First-principles data

formula & method & remark & result \\
\hline
Ni$_2$Zn$_{11}$ IMC & DFT (r2SCAN) & - & reaction volume change ΔV/V$_0$ (elements → compound) -4.71 %; enthalpy of formation -209 kJ/mol; energy above the convex hull of competing phases -112 kJ/mol \\
CuGa2 with Ag on 3 of 7 Cu sites & DFT (r2SCAN) & - & reaction volume change ΔV/V$_0$ (elements → compound) -5.98 %; enthalpy of formation -0.0119 eV/atom; energy above the convex hull of competing phases 0.035 eV/atom \\
Ga-substituted PtAl (3 of 12 Al sites) & DFT (r2SCAN) & - & reaction volume change ΔV/V$_0$ (elements → compound) -8.83 %; enthalpy of formation -1.002 eV/atom; energy above the convex hull of competing phases -0.00019 eV/atom \\
CuAl & DFT (r2SCAN) & - & reaction volume change ΔV/V$_0$ (elements → compound) 0.0821 %; enthalpy of formation -46.0 kJ/mol; energy above the convex hull of competing phases -6.4 kJ/mol; Young's modulus (Y) 196 GPa; B 127 GPa; isotropic shear modulus G 79 GPa \\
AuIn2 with Ga on 7 of 14 In sites & DFT (r2SCAN) & - & reaction volume change ΔV/V$_0$ (elements → compound) 1.48 %; enthalpy of formation -0.2445 eV/atom; energy above the convex hull of competing phases 0.0240 eV/atom \\
Au3In & DFT (r2SCAN) & - & reaction volume change ΔV/V$_0$ (elements → compound) -6.77 %; enthalpy of formation -54.4 kJ/mol; energy above the convex hull of competing phases 0.60 kJ/mol \\
Ni$_3$In with zinc occupying 2 out of 18 nickel sites and tin occupying 1 out of 6 indium sites & DFT (r2SCAN) & - & reaction volume change ΔV/V$_0$ (elements → compound) -13.41 %; enthalpy of formation -0.1056 eV/atom; energy above the convex hull of competing phases 0.0571 eV/atom \\
Ni-substituted PdSn (1 of 12 Pd sites) & DFT (r2SCAN) & - & reaction volume change ΔV/V$_0$ (elements → compound) -8.67 %; enthalpy of formation -0.539 eV/atom; energy above the convex hull of competing phases 0.010 eV/atom \\
FeSn IMC & DFT (r2SCAN) & - & reaction volume change ΔV/V$_0$ (elements → compound) -6.70 %; enthalpy of formation 1.186 kJ/mol; energy above the convex hull of competing phases 1.18 kJ/mol \\
AuSn with Pt on 2 of 10 Au sites and Pb on 5 of 10 Sn sites & DFT (r2SCAN) & - & reaction volume change ΔV/V$_0$ (elements → compound) 1.44 %; enthalpy of formation -0.215 eV/atom; energy above the convex hull of competing phases 0.012 eV/atom \\
Zn-substituted AgAl (2 of 10 Al sites) & DFT (r2SCAN) & - & reaction volume change ΔV/V$_0$ (elements → compound) -0.187 %; enthalpy of formation -0.0112 eV/atom; energy above the convex hull of competing phases 0.015 eV/atom \\
Cu-substituted AuSn$_2$ (3 of 8 Au sites) & DFT (r2SCAN) & - & reaction volume change ΔV/V$_0$ (elements → compound) 0.417 %; enthalpy of formation -0.0899 eV/atom; energy above the convex hull of competing phases 0.030 eV/atom \\
Cu$_9$In$_4$ with gold occupying 7 out of 36 copper sites and aluminum occupying 3 out of 16 indium sites & DFT (r2SCAN) & it fails the test of stability & reaction volume change ΔV/V$_0$ (elements → compound) -7.46 %; enthalpy of formation -0.0959 eV/atom; energy above the convex hull of competing phases 0.069 eV/atom \\
Au7In3 with Bi on 5 of 18 In sites & DFT (r2SCAN) & it fails the test of stability & reaction volume change ΔV/V$_0$ (elements → compound) -4.79 %; enthalpy of formation -0.0994 eV/atom; energy above the convex hull of competing phases 0.0243 eV/atom \\
PtBi IMC & DFT (r2SCAN) & - & reaction volume change ΔV/V$_0$ (elements → compound) -11.7 %; enthalpy of formation -53.6 kJ/mol; energy above the convex hull of competing phases -13.6 kJ/mol; Young's modulus (Y) 88.8 GPa; B 119 GPa; isotropic shear modulus G 32 GPa \\
Ni-substituted Cu$_6$Sn$_5$ (4 of 12 Cu sites) & DFT (r2SCAN) & - & reaction volume change ΔV/V$_0$ (elements → compound) -8.54 %; enthalpy of formation -0.143 eV/atom; energy above the convex hull of competing phases -0.016 eV/atom \\